DFT results

Within HSE06+D3, Rb2CdPb [Cmcm] is found to have a computed Eg of 0.37 eV.
In₂GaAl₃As₆ [#115] was studied in PBEsol, where its computed Eg equals 0.73 eV.
Tl₂HSBr [#11] (+1% strain applied along the [100] axis) was studied in RS-DDH, where its computed Eg equals 2.71 eV.
Within N12-SX, the BaCaPb(101) surface [#129] (8.9-Å-thick slab) (remark: doubtful: the gap is so narrow that the bands may be crossed or inverted) is found to have a computed Eg of 0.11 eV.